First-principles data

With DFT (r2SCAN), we obtain for LaAuIn(0001) surface (space group P-62m, hexagonal) (remark: on the La3Au side of (0001), next to La) a barrier to splitting gaseous CH4 in r2SCAN of 0.53 eV, a barrier to splitting adsorbed CH4 in r2SCAN of 0.69 eV, a transition-state energy for splitting CH4 in r2SCAN of 0.53 eV and an energy of CH4's fragments side by side in r2SCAN of -0.59 eV.
Calculations on ScZr4Ru5 (space group P4/mmm, tetragonal) with DFT (r2SCAN) yield a mean Bader charge (Sc) of 1.53 e, a mean Bader charge (Zr) of 1.56 e and a mean Bader charge (Ru) of -1.55 e.
With r²SCAN+rVV10, we obtain for C9H9N5O (space group P-1, triclinic) a mean Bader basin volume (C) of 9.2 Å³, a mean Bader basin volume (H) of 5.0 Å³, a mean Bader basin volume (O) of 16.8 Å³ and a mean Bader basin volume (N) of 13.9 Å³.
With DFT (r2SCAN), we obtain for Nb5GaB2 (space group I4/mcm, tetragonal) a unscreened plasma energy of free electrons of 2.69 eV, a least unscreened plasma energy over polarisations of 2.32 eV, a lowest plasmon of 20.77 eV, a sunlight absorbed by an opaque piece of 44 %, a daylight through a 10 nm film of 21 % and a width of hyperbolic range of 0.00 eV.
Calculations on K2(OH)Br (space group P2_1/m, monoclinic) with DFT (r2SCAN) yield an electron mass (at 2° from the normal to the bc plane) of 0.43 m_e and an electron mass (across that direction) of 0.44 m_e.
Calculations on CsRb2YCl6 (space group P2_1/c, monoclinic) with r²SCAN+rVV10 yield a mean Bader basin volume (Cs) of 38.7 Å³, a mean Bader basin volume (Rb) of 28.8 Å³, a mean Bader basin volume (Y) of 13.9 Å³ and a mean Bader basin volume (Cl) of 36.8 Å³.
With DFT (r2SCAN), we obtain for spinel Y2MgS4 a rms displacement along one axis at 298 K (Y) of 0.095 Å, a rms displacement along one axis at 298 K (Mg) of 0.103 Å and a rms displacement along one axis at 298 K (S) of 0.096 Å.
Calculations on K2VCl6 (space group Immm, orthorhombic) with r²SCAN+U+rVV10 yield an effective density of valence states at 300 K of 7.4e+19 per cm³, a distance to the next valence band of its spin of 0.26 eV and a distance to the valence top of the other spin of 0.36 eV.